c-In$_2$O$_3$, C atom occupying an O lattice site | HSE06 (remark: shallow levels aren't counted) | most negative thermodynamically stable charge state: 2 e
anatase TiO$_2$, complex formed by H in an interstitial position and a vacancy on the O sublattice | HSE06 (remark: the atom fills the vacancy; shallow levels aren't counted) | most negative thermodynamically stable charge state: 1 e
C (space group Fd-3m), O on C's site next to S on C's site | HSE06 (remark: O_C–S_C(-2) has rearranged away from the named sites; shallow levels aren't counted) | most negative thermodynamically stable charge state: -2 e
zinc-blende InP (space group F-43m), O on P's site next to a vacancy of P | HSE06 (remark: the host may rearrange around O_P–v_P(0); shallow levels aren't counted) | most negative thermodynamically stable charge state: 0 e
fluorite CaF$_2$, vacancy on the Ca sublattice | HSE06 (remark: shallow levels aren't counted) | most negative thermodynamically stable charge state: -2 e
InGaZnO$_4$ (space group P2/m), complex formed by F in an interstitial position and a Sn atom occupying an In lattice site, ordered alloy | HSE06 (remark: Sn_In–F_i(0) is lower with its parts further apart; Sn_In–F_i can rearrange into a lower defect; shallow levels aren't counted) | most negative thermodynamically stable charge state: 0 e
HfSiO4 (space group I41/amd), Al on Si's site next to N on O's site | HSE06 (remark: shallow levels aren't counted) | most negative thermodynamically stable charge state: -2 e
monoclinic ZrO$_2$, Ca atom occupying a Zr lattice site | HSE06 (remark: shallow levels aren't counted) | most negative thermodynamically stable charge state: -2 e